DFT results

compound  symmetry  theory  calculated least direct gap [eV]  density [g/cm³]
K4Rb2O3  C2/m  hybrid DFT (HSE06)  3.03  2.98